DFT results

Cs2LiCeF6 in Fm-3m
functional: r2SCAN+U
total magnetic moment: 1.0 μB/formula unit

niobium palladium hydride Nb3PdH3 in P4/mmm
functional: GGA-PBE
magnetic moment: 0.00 μB per formula unit

BiAlSe2F4 in P-1
functional: r2SCAN+rVV10
magnetic moment: 0.00 μB/formula unit

Mg-Zr-Tl compound MgZr2Tl in P4/mmm
functional: r²SCAN
remark: the magnetic order is undecided
total magnetic moment per formula unit: 0.00 μB

Sr2Ni2AsP in P-6m2
functional: r²SCAN
magnetic moment: 0.19 μB/formula unit

AgCuMg4In2S8 in Pm
functional: r²SCAN
magnetic moment: 0.00 μB/formula unit

Zr-Rh-Ni compound Zr2Rh3Ni3 in Pmmm
functional: r²SCAN
total spin moment per formula unit: 1.67 μB

La-Co-Cu compound La5Co2Cu in I4/mcm
functional: r²SCAN
net moment per formula unit: 0.00 μB